First-principles data

Calculations on AcCaNaCl6 [P-31c, no. 163] with r²SCAN+rVV10 yield a hull distance of 100 meV per atom, a cohesive energy per atom of 4.30 eV/atom, a theoretical density of 3.15 g/cm3 and a formation energy per atom including spin-orbit coupling of -2.628 eV/atom.
With HSE06, we obtain for Pd3NiRb2F12 [C2, no. 5] a calculated band gap of 2.51 eV.
Calculations on the PbClI (100) surface [P4/nmm, no. 129] (film thickness 11.8 Å) with HISS+SOC yield a calculated band gap of 2.79 eV.
Calculations on BiLa3Te2 [Cmmm, no. 65] with r²SCAN+rVV10 yield a DOS at the Fermi level of 0.52 per eV per atom.
With r2SCAN, we obtain for Mo3VTa [Cmcm, no. 63] a spectral extent of optical hyperbolicity of 0.00 eV and a mean ε2 over 800–2500 nm (interband only, no Drude term) of 43.
With r2SCAN, we obtain for the HfSrNaSbO6 (210) surface [F-43m, no. 216] (remark: may be polar) a γ_surf of 1.68 J/m2.
With r2SCAN, we obtain for CuNbTi2 [P4/mmm, no. 123] a NN Ti–Cu separation of 2.72 Å and a NN Ti–Nb separation of 2.77 Å.
Calculations on Cd2MgO3 [P-3m1, no. 164] with r²SCAN+SOC (remark: The undoped crystal's own electrons and holes change the coefficient by 10 μV/K or more up to 10¹⁸ per cm³ at 900 K, and the second set's often at heavier doping and lower temperature too. Those values hang on the gap, and on giving electrons and holes the same relaxation time. r2SCAN usually makes a gap too narrow. HSE06 gives these bands a gap of 2.08 eV) yield an intrinsic S_aa(900 K) of -468 μV/K and an undoped thermopower at 900 K with ∇T along c of -363 μV/K.
With HSE06, we obtain for Co substituting for Ga in Ga2S3 [I41md] (1 in 16) a substitutional energy of 1.50 eV.
Calculations on MoVNb [I4mm, no. 107] with r2SCAN yield a DOS at the Fermi level of 1.00 per eV per atom.
With r2SCAN, we obtain for Au2CuMg8 [Immm, no. 71] a V/N of 19.1 Å³ per atom.
With the study of doping limits (r²SCAN+rVV10, against HSE06's band edges), we obtain for GaIn3P4 [I-42m, no. 121] a p-type doping limit relative to the valence band maximum of -0.41 eV, an E_C − E_F at the n-type doping limit of -0.55 eV and a min(n-type doping limit below CBM, p-type doping limit above VBM) of -0.55 eV.
Calculations on negative charge carriers (e⁻) in MgCuLaSe3 [P21/m, no. 11] with r²SCAN+SOC (remark: The undoped crystal's own electrons and holes change the coefficient by 10 μV/K or more up to 10¹⁸ per cm³ at 900 K, and the second set's often at heavier doping and lower temperature too. Those values hang on the gap, and on giving electrons and holes the same relaxation time. r2SCAN usually makes a gap too narrow. HSE06 gives these bands a gap of 1.49 eV) yield a Seebeck coefficient (1e+18 cm⁻³ doping, 600 K) of -515 μV/K, a Seebeck coefficient (1e+19 cm⁻³ doping, 600 K) of -319 μV/K, a Seebeck coefficient (1e+20 cm⁻³ doping, 600 K) of -141 μV/K and a Seebeck coefficient (1e+21 cm⁻³ doping, 600 K) of -50 μV/K.
Calculations on RbTmO2(0001) [R-3m] on a KTaO3(100) [Pm-3m] substrate with r²SCAN+rVV10 yield a W_sep of 0.328 J/m2, a shortest interatomic distance across the interface of 2.61 Å and an interface dipole of -0.593 eV.
With r2SCAN, we obtain for CoVY2Si2C [Cm, no. 8] a reflectance at 450 nm of 44 %, a reflectance at 550 nm of 46 %, a reflectance at 633 nm of 49 % and a reflectance at 650 nm of 51 %.
With r2SCAN, we obtain for Sc2RhAg [P4/mmm] an avg. Bader charge (Sc) of 1.56 e, an avg. Bader charge (Rh) of -1.83 e and an avg. Bader charge (Ag) of -1.29 e.
With HSE06+SOC, we obtain for valence-band holes in AlCuGeS4 [I-4, no. 82] a Seebeck coefficient (1e+18 cm⁻³ doping, 600 K) of 790 μV/K, a Seebeck coefficient (1e+19 cm⁻³ doping, 600 K) of 591 μV/K, a Seebeck coefficient (1e+20 cm⁻³ doping, 600 K) of 394 μV/K and a Seebeck coefficient (1e+21 cm⁻³ doping, 600 K) of 206 μV/K.
Calculations on Lu3Co13B2 [Cmmm] (double counting: fixed, bands: pbesol, kelvin: 600) with PBEsol+DMFT at 600 K with a fixed double counting, paramagnetic yield a DMFT spectral gap in the paramagnetic state of 0.0 eV, a DMFT mass enhancement 1/Z of 2.07, a DMFT electronic specific heat coefficient per formula unit of 194.8 mJ/(mol K²), a largest long-lived local moment along one axis in paramagnetic DMFT of 0.84 μ_B and a largest DMFT instantaneous on-site magnetic moment (z component) of 1.60 μ_B.
With r2SCAN, we obtain for the Cr2Ti (100) surface [Fd-3m, no. 227] (Ti termination above 2 Cr and, on the other side, 2 Cr termination above Ti) an averaged surface energy E_surf of 3.36 J/m2 and an azimuthally averaged mean surface stress (tensile > 0) of 2.5 N/m.
Calculations on S vacancy in ZnAl2S4 [Fd-3m] (in the growth that favours it most) with r²SCAN with HSE06 band edges (remark: further charges may be stable) yield a formation energy with the Fermi level at midgap of 1.00 eV.
With r2SCAN, we obtain for a neutral interstitial O atom in Ti3Sb [I4/mmm, no. 139] (36-atom simulation cell) a largest displacement magnitude among host-lattice atoms of 0.280 Å.
With r²SCAN+rVV10, we obtain for chalcopyrite copper aluminum ditelluride an electron effective mass m* of 0.42 m_0.
Calculations on the TaLa2N3O (100) surface [Immm, no. 71] (film thickness 4.0 Å) with LDA (remark: doubtful: it includes the strain energy of another functional's geometry) yield a γ_surf of 1.14 J/m2.
Calculations on W4Ge3Si5 [Cm] (+1.2% biaxial strain in the (010) plane) with PBEsol yield a N(E) within ~0.4 eV of E_F of 0.191 states/eV per atom, an E(ε) − E(0) of 6.641 meV per atom and a ⟨σ_∥⟩ (tension positive) of 6.127 GPa.
With r2SCAN, we obtain for Ca5Te3O14 [Cmce, no. 64] a Fröhlich α (electrons) of 2.91, an electron polaron stabilization energy of 152 meV, a conduction-band polaron mass of 0.95 m_0 and an average LO phonon energy of 50 meV.
Calculations on NpCuCsS3 [Cmcm, no. 63] with r²SCAN+rVV10 yield an average Bader volume per Cs atom of 35.9 Å³, an average Bader volume per Cu atom of 13.4 Å³, an average Bader volume per Np atom of 18.8 Å³ and an average Bader volume per S atom of 29.1 Å³.
Calculations on AuPd9Mg2 [P4/mmm, no. 123] with r2SCAN yield a PDOS(E_F) of palladium 4d orbitals per eV per atom of Pd of 1.03 and a PDOS(E_F) of gold 5d orbitals per eV per atom of Au of 0.12.
With r2SCAN, we obtain for KAsH2 [Pmmn, no. 59] a calculated band gap of 2.14 eV.
With PBEsol+SOC, we obtain for B19 IrMo [Pmma, no. 51] a ħΩ_p of 6.4 eV, an rms electron speed at E_F of 0.58 ×10⁶ m/s, a total density of states at E_F (spin up + spin down) of 0.67 per eV per atom, an electron–phonon mass-enhancement parameter λ of 0.45, an electron-phonon coupling parameter for transport of 0.45 and an energy below which phonons contribute 50% of the transport coupling constant λ_tr of 23 meV.
Calculations on WTiN3 [C2/m, no. 12] with r2SCAN yield a theoretical density of 9.12 g/cm3, a cohesive energy per atom of 6.41 eV/atom and an electronic DOS g(E_F) of 0.17 per eV per atom.
With PBEsol, we obtain for ZnAl4Sb4S [R3m] a V/N of 27.3 Å³ per atom.
With r2SCAN, we obtain for Be2Ho2GeO7 melilite a splitting of the top two valence bands of 0.00 eV.